DFT results

a photodiode's simulation (drift-diffusion, with HSE06's gap and carriers and r²SCAN+rVV10's spectrum) gives triclinic BaSbSe2F (space group P-1) (remark: for evenly absorbed light, since the calculation absorbs none) a photodiode bandwidth of 1.08 GHz and a saturation current density of 324.5 A/cm².
PET-OMat-S (machine-learned potential) predicts that tetragonal Sr2Ca2Sb2S (space group I4/mmm) (constrained to the Sr2Ca2Bi2S lattice) has a lowest optical phonon at the zone centre (negative if imaginary) of 40.33 cm⁻¹.
DFT (r2SCAN) gives rhombohedral CrVS3 (space group R-3) an elastic constant (C15) of -0.1 GPa.
r²SCAN+rVV10 gives trigonal Ni3P2S8 (space group P-3m1) an energy above hull of 79 meV/atom, a cohesive energy of 3.93 eV/atom and a density of 3.04 g/cm³.
hybrid DFT (HSE06) gives the F_i–O_i complex in zincblende Si0.5Ge0.5 (ordered alloy) (remark: shallow levels aren't counted) a highest stable charge of 1 e and a lowest stable charge of -1 e.
r²SCAN+rVV10 gives orthorhombic Ta2NiS5 (space group Cmcm) a states at the Fermi level per eV per atom of its element (Ni 3d) of 0.14, a states at the Fermi level per eV per atom of its element (Ta 5d) of 0.21 and a states at the Fermi level per eV per atom of its element (S 3p) of 0.042.
MS-B86bl gives hexagonal YHf2Al6 (space group P6/mmm) a theoretical band gap of 0.0 eV.
r²SCAN+rVV10 gives CuSe2 (010) (Pnnm) grown on HfB2 (10-11) (P6/mmm) a work of separation of 2.27 J/m², a shortest distance across of 2.02 Å and a contact potential of 0.877 eV.
r²SCAN+rVV10 and r²SCAN gives triclinic ordered GeSe0.875S0.125 (space group P-1) an electron Frohlich coupling of 0.425, an electron polaron binding of 11 meV, an electron polaron mass of 0.30 m_e, a hole Frohlich coupling of 0.708, a hole polaron binding of 19 meV and a hole polaron mass of 1.3 m_e.
DFT (r2SCAN) predicts that rhombohedral InGa2BSb4 (space group R3m) (pressurized to 4 GPa) has a lattice constant a of 4.161 Å, a lattice constant c of 41.56 Å, a density of 6.013 g/cm³, a mean distance to the nearest neighbour of 2.497 Å, a shortest distance from In to its first shell of neighbours of 2.690 Å and a longest distance from In to its first shell of neighbours of 2.745 Å.
DFT (r2SCAN) predicts that hexagonal BaFe2Ga9 (space group P6/mmm) has a field gradient Vzz (Ba) of 1.74 ×10²¹ V/m², a field gradient's asymmetry (Ba) of 0.00, a quadrupole coupling size (Ba) of 9.93 MHz, a highest NQR line (Ba) of 4.97 MHz, a field gradient Vzz (Fe) of 6.37 ×10²¹ V/m² and a field gradient's asymmetry (Fe) of 0.00.
r²SCAN+rVV10 predicts that orthorhombic RbKAgBi (space group Amm2) has an electron density of states mass of 0.22 m_e, an effective density of conduction states at 300 K of 2.5e+18 per cm³, a distance to the next conduction band of 0.27 eV, a hole mass of 2.5 m_e, a hole density of states mass of 4.1 m_e and an effective density of valence states at 300 K of 2.1e+20 per cm³.
r²SCAN, at 300 K with vibrations gives cubic Cr4SnS8 (space group F-43m) a volume at 300 K with vibrations by r2SCAN of 19.87 Å³ per atom.
r²SCAN+rVV10 predicts that rocksalt TlBr has a gap slope with pressure of -178 meV/GPa, a theoretical gap slope with log volume of 3.92 eV, a theoretical least direct gap slope with log volume of 3.92 eV and a hydrostatic bulk modulus of 22.0 GPa. Experimentally, TlBr (Pm-3m) has a bulk modulus of 22.5 GPa (single crystal, 293 K, from single-crystal elastic constants).
PET-OMat-S (machine-learned potential) gives Pb3Hg2S4Se (space group I-4m2) (remark: without LO-TO splitting) a highest zone-center phonon of 233 cm-1.
r²SCAN with HSE06 band edges predicts that N on O's site in Ba2CaC6O6N6 (space group R-3) (in equilibrium with the phases into which the crystal would decompose) has a formation energy with Fermi level at valence band top (charge 0) of 1.64 eV and a formation energy with Fermi level at valence band top (charge -1) of 4.54 eV.
r²SCAN with spin–orbit coupling gives electrons as charge carriers in tetragonal Mg3PN (space group P4/mbm) a highest power factor over relaxation time (with a coefficient of at least 100 microvolt per K, 300 K) of 6.1 ×10¹⁰ W/(m K² s), a highest power factor over relaxation time (with a coefficient of at least 100 microvolt per K, 600 K) of 23 ×10¹⁰ W/(m K² s) and a highest power factor over relaxation time (with a coefficient of at least 100 microvolt per K, 900 K) of 53 ×10¹⁰ W/(m K² s).
DFT (r2SCAN) predicts that tetragonal ordered Hf0.5Ti0.5O2 (space group I41/amd) has a density of 6.66 g/cm³ and an energy above competing phases of 115 meV/atom. When Hf0.5Ti0.5O2 (Pbcn) is measured, the density is 7.21 g/cm³.
DFT (r2SCAN) gives monoclinic Y6AlS5 (space group C2/m) a states at the Fermi level of 0.34 per eV per atom.
DFT (r2SCAN) predicts that monoclinic IrCuZn3 (space group C2/m) has a states at the Fermi level of 0.22 per eV per atom.
r²SCAN with HSE06 band edges predicts that a Ce atom occupying a Bi lattice site in tetragonal scheelite BVO has a transition level above valence band (+1/0) of 1.87 eV and a transition level below conduction band (+1/0) of 1.42 eV.
GAM gives a neutral Nb vacancy (next to 7 Al, 5 Co and 4 Nb) in NbCoAl (space group Amm2) (36-atom cell, from the pure elements) (remark: doubtful: it includes the strain energy of another functional's geometry) a formation energy of 5.3 eV.
r²SCAN+rVV10 predicts that C58Si42 glass (2.582 g/cc) (remark: a learned potential made the glass) has a Cahill-Pohl minimum thermal conductivity at 300 K of 1.6 W/(m K), a Cahill-Pohl minimum thermal conductivity at high temperature of 2.4 W/(m K), a longitudinal speed of sound of 10.2 km/s and a transverse speed of sound of 6.37 km/s.
SG4 predicts that Ti3WPd2 (space group Cmmm) (at 1.5 GPa) has a density of states within about 0.2 eV of the Fermi level of 0.935 states/eV per atom.
r²SCAN+rVV10 shifted to the HSE06 gap gives C13H9BCl3N (space group P-1) a theoretical onset above band gap of 0.09 eV, an onset of direct absorption at 10 per μm of 2.71 eV, a direct absorption at 589 nm of 0.00 per μm and an efficiency of an ideal solar cell 0.5 μm thick by direct absorption of 10.0 %.
DFT (r2SCAN) predicts that orthorhombic LaOSe (space group Cmce) (T = 300 K) has a lattice thermal conductivity of 2.9 W/(m K), an isotopically pure lattice thermal conductivity of 2.9 W/(m K), a lattice thermal conductivity in 100 nm grains of 2.3 W/(m K), a lattice thermal diffusivity of 1.6 mm²/s, an isochoric heat capacity of 1.79 MJ/(m³ K) and a heat capacity weighted anharmonic linewidth percent of frequency of 3.3.
r²SCAN+U gives monoclinic CuCoInO4 (space group P2/m) a volume of 11 Å³/atom.
DFT (r2SCAN) predicts that monoclinic Sr2DySbO6 (space group P21/c) has an electron Frohlich coupling of 2.10, an electron polaron binding of 129 meV, an electron polaron mass of 0.63 m_e and a mean longitudinal polar phonon of 60 meV.
r²SCAN+rVV10 gives triclinic C6H12O2N2 (space group P-1) a theoretical band gap of 4.8 eV.
Boltzmann equation in r²SCAN gives tetragonal BaZnAsF (space group P4/nmm) a ratio of the best direction's lattice thermal conductivity to the worst's at 300 K by the Boltzmann equation in r2SCAN of 1.46, a lattice thermal conductivity in its worst direction at 300 K by the Boltzmann equation in r2SCAN of 3.16 W/(m K), a mean width of the phonons, as a share of their frequency, in r2SCAN at 300 K of 2.3 % and a mean lattice thermal conductivity at 300 K by the Boltzmann equation in r2SCAN of 4.13 W/(m K).
derived from VASP (r²SCAN) and from the RPA on formation and cohesion (on r²SCAN's orbitals) gives hexagonal Sc2MoN3 (space group P63/mmc) an excess of the RPA's formation energy over the functional's of 0.13 eV per atom.
r²SCAN+rVV10 with HSE06 band edges gives the point defect N_O in monoclinic C8H8O2 (space group P21/c) (Wyck. 4e, frac. coords [0.24, 0.72, 0.47]) a unpaired electrons (charge 0) of 1 and a unpaired electrons (charge -1) of 0.00.